DFT results

Within r²SCAN+D3(BJ), rhombohedral Sb2S2Se (R-3m, rhombohedral) is found to have a cell volume V (hexagonal axes) of 378.0 Å³ and a number of atoms in the cell of 15.

Within r2SCAN meta-GGA, pyrite-type SiN2 is found to have a cell volume V (12 atoms) of 87.48 Å³.

tetragonal AgCuZnSnTe4 (I-4, tetragonal) was studied in r2SCAN meta-GGA, where its volume of the unit cell equals 486.4 Å³ and its number of atoms in the cell equals 16.

trigonal Sn2Ge3Si7 (P3m1, trigonal) was studied in r2SCAN meta-GGA, where its unit cell volume equals 275.2 Å³, its number of formula units Z equals 1 and its volume per atom equals 22.93 Å³.

Ag5Au4Sn (P-1) was studied in r2SCAN meta-GGA, where its unit-cell volume (Z = 1) equals 179.3 Å³.

Within r²SCAN+rVV10, monoclinic BiSb3Se4Te2 (Cm, monoclinic) is found to have a unit cell volume (20 atoms) of 589.8 Å³.

Within HSE06 hybrid DFT, tetragonal PdNiGe (P4/nmm, tetragonal) is found to have a volume of the unit cell of 80.33 Å³ and a number of atoms in the cell of 6.

Within r2SCAN meta-GGA, tetragonal EuLa2O4I (P4/mmm, tetragonal) is found to have a unit cell volume of 162.4 Å³ and a number of formula units Z of 1.

orthorhombic Zr3PbO8 (C222, orthorhombic) was studied in HSE06 hybrid DFT, where its cell volume equals 350.9 Å³, its number of formula units Z equals 2 and its volume per atom equals 14.62 Å³.

Within GGA-PBEsol, cubic NbAg3 (Fm-3m, cubic) is found to have a unit cell volume (16 atoms) of 268.4 Å³.

PdV2S2Se4 (C2/m) was studied in r²SCAN+D3(BJ), where its volume of the conventional unit cell (18 atoms) equals 343.4 Å³.

Within SevenNet-0 (machine-learned potential), orthorhombic TiSn2GeO8 (Cmm2, orthorhombic) is found to have a volume of the unit cell (24 atoms) of 273.3 Å³ and a volume per atom of 11.39 Å³.

Within r2SCAN meta-GGA, hexagonal YZrIn (P63/mmc, hexagonal) is found to have a unit cell volume of 152.2 Å³ and a number of atoms in the cell of 6.

Sc4AuAg2Cd (R-3m) was studied in r2SCAN meta-GGA, where its unit-cell volume (hexagonal axes) equals 485.2 Å³ and its number of formula units Z equals 3.

MgHgZn3S5 (R3m) was studied in PET-OMat-S (machine-learned potential), where its volume of the unit cell (hexagonal axes) equals 661.1 Å³ and its number of atoms in the cell equals 30.

Within PET-MAD-S 1.6 (machine-learned potential), orthorhombic NbW4Mo (Amm2, orthorhombic) is found to have a cell volume (Z = 2) of 194.7 Å³.

Within MACE-MPA-0 (machine-learned potential), cubic BaCaScTaO6 (F-43m, cubic) is found to have a cell volume V (Z = 4) of 552.1 Å³.

Within GGA-PBEsol, tetragonal LaTiPd2 (P4/mmm, tetragonal) is found to have a unit cell volume of 75.62 Å³ and a number of atoms in the cell of 4.

monoclinic LaHf2Hg3In6 (C2/m, monoclinic) was studied in AM05, where its unit cell volume (24 atoms) equals 529.6 Å³.

Within r2SCAN meta-GGA, Mo2CdB2 (I-4m2) is found to have a unit-cell volume of 249.0 Å³ and a number of formula units Z of 4.

Within DFT-LDA, Na3AuS2 (R32) is found to have a volume of the conventional unit cell (hexagonal axes) of 505.7 Å³ and a number of atoms in the cell of 18.

orthorhombic Li2PdH3 (Cmcm, orthorhombic) was studied in r2SCAN meta-GGA, where its volume of the unit cell (Z = 4) equals 193.0 Å³.

Within r²SCAN+D3(BJ), monoclinic GeSnS3Se (Pm, monoclinic) is found to have a unit cell volume of 132.7 Å³ and a number of formula units Z of 1.

Li10Lu10O19 (P2) was studied in r2SCAN meta-GGA, where its cell volume (Z = 2) equals 955.5 Å³.

Within GGA-PBEsol, monoclinic KYSiSe2S2 (P21, monoclinic) is found to have a volume of the conventional unit cell of 359.2 Å³ and a number of formula units Z of 2.

Within rVV10, triclinic C9H7Bi3 (P-1, triclinic) is found to have a conventional cell volume of 511.4 Å³, a number of formula units Z of 2 and a volume per atom of 13.46 Å³.

orthorhombic LaCuAu3 (Cmcm, orthorhombic) was studied in r2SCAN meta-GGA, where its cell volume (20 atoms) equals 419.4 Å³ and its volume per atom equals 20.97 Å³.

Within PET-OMat-S+D3(BJ) (machine-learned potential), β-Li3PO4 is found to have a volume of the unit cell (Z = 2) of 151.6 Å³.

Within r²SCAN+U, monoclinic Sc2GaTiO5 (Cm, monoclinic) is found to have a unit cell volume of 989.3 Å³ and a number of formula units Z of 8.

Within r²SCAN+rVV10, cubic LiCa3CCl3 (Pm-3m, cubic) is found to have a cell volume V (8 atoms) of 161.7 Å³ and a volume per atom of 20.21 Å³.

orthorhombic CsLi4AlAs2S (Cmce, orthorhombic) was studied in r²SCAN+rVV10, where its unit cell volume equals 2942 Å³ and its number of atoms in the cell equals 144.

Within r²SCAN+U, Ra2CuGe2O7 (P-421m) is found to have a volume of the conventional unit cell (Z = 2) of 411.6 Å³.